Computed values

Crystal, Space group, Case, Method, Remark, Result
CdCrPa₂O₈, "I-4, no. 82", -, HSE06, -, calculated direct band gap 3.48 eV; calculated E_g (with SOC) 3.31 eV
Ra₂MgSb₂, "Ibam, no. 72", -, r²SCAN+rVV10, -, zz component of the Sb electric-field-gradient tensor in its principal axis system -4.58 ×10²¹ V/m²; Sb-site field-gradient asymmetry parameter 0.81; magnitude of C_Q(Sb) 60.1 MHz; highest Sb NQR frequency 16.4 MHz
PaHCl₂, "P6₃/mmc, no. 194", -, r²SCAN+rVV10, -, Fermi-level density of states g(E_F) in the presence of SOC 0.04 per eV per atom
Li₄InAsO₆, "C2, no. 5", "N on the O site, Wyckoff position 4c at (0.22, 0.3, 0.73)", DD-RSH-CAM, -, transition level ε(+1/0) measured from the VBM 2.34 eV; transition level ε(+1/0) measured down from the CBM 4.39 eV; transition level ε(0/-1) measured from the VBM 3.72 eV; transition level ε(0/-1) measured down from the CBM 3.01 eV
glassy Hf₀.₆₂Si₀.₃₈O₂, -, -, r²SCAN+rVV10, a learned potential made the glass, "constant-volume specific heat (harmonic approximation, 500 K) 0.414 J g⁻¹ K⁻¹; constant-volume specific heat (harmonic approximation, 600 K) 0.433 J g⁻¹ K⁻¹"
NiCr₂S₄, "C2/m, no. 12", 600 K, r²SCAN, -, κ_ph 3.0 W/(m K); isotope-pure lattice thermal conductivity (LTC) 3.1 W/(m K); lattice thermal conductivity κ_L for 100 nm grains 2.5 W/(m K); thermal diffusivity α (lattice only) 1.2 mm²/s; constant-volume heat capacity 2.49 MJ/(m³ K); heat-capacity-weighted phonon–phonon linewidth in per cent of frequency 3.4
LaPt₃Cu₂, "P6/mmm, no. 191", -, r²SCAN, -, maximum ρλ over the transport axes 17.4 ×10⁻¹⁶ Ω m²
CuCo₄AlSe₈, "F-43m, no. 216", -, r²SCAN, -, E(VB) − E(VB−1) 0.00 eV
InGaZnO₄, "P2/m, no. 10", "complex formed by a vacant O site and H at an interstitial site, ordered mixed crystal", r²SCAN, v_O–H_i(+3) may not be converged, transition level ε(+3/+1) measured from the VBM 0.78 eV
LiPbIrH₆, "F-43m, no. 216", -, PBEsol, doubtful: the cell is unstable against strain in DFT, elastic stiffness coefficient c11 74.66 GPa; elastic stiffness coefficient c12 31.03 GPa; elastic stiffness coefficient c44 -10.72 GPa
SrSn₄Te₅, "Immm, no. 71", "(103) facet, SnTe-terminated, with SnTe and SrTe beneath", r²SCAN+rVV10, -, γ_surf 0.36 J m-2
AcN₂, "C2/c, no. 15", -, r²SCAN, "metallic, and in good metals electrons carry most of the heat", Pugh ratio (K/G) 2.38; longitudinal speed of sound 4.27 km s⁻¹; transverse wave speed c_T 2.21 km s⁻¹; average speed of sound 2.48 km s⁻¹; Debye temperature 292 K; minimal lattice thermal conductivity (k_min) 0.76 W/(m K)